## Ag<sub>2</sub>InGa (P4/mmm, tetragonal)
LDA results
conventional cell volume: 71.12 Å³
number of formula units Z: 1
volume per atom: 17.78 Å³